We ran r²SCAN+rVV10, against HSE06's band edges on the C_i defect in CsK2Au3Sb2 (R-3m, no. 166) and found that its donor level below the CBM is 0.85 eV, its acceptor ionization energy is 1.16 eV and its ionization energy of the deepest defect level, measured from the nearer band edge is 0.49 eV.
When the H_i defect in SiAs (P63/mmc, no. 194) is calculated with r²SCAN+rVV10, against HSE06's band edges, the donor level below the CBM is 0.58 eV, the acceptor ionization energy is 0.37 eV, the ionization energy of the deepest defect level, measured from the nearer band edge is 0.37 eV and the E_f(H_i⁺, EF = E_VBM) is 1.31 eV.
We ran r²SCAN, against HSE06's band edges on Ag on Al's site in Zn2AlO2N (Cmc21) and found that its donor level below the CBM is 2.00 eV, its acceptor ionization energy is 1.98 eV and its ionization energy of the deepest defect level, measured from the nearer band edge is 1.33 eV.